Calculated properties

CuAu (Pm-3m, no. 221) | HSE12s (remark: doubtful) | average band velocity magnitude at E_F 15.56 10⁵ m/s